compound	space group	theory	mean Bader charge (Th) [e]	mean Bader charge (Cu) [e]
ThCu2	No. 191	DFT (r2SCAN)	1.54	-0.77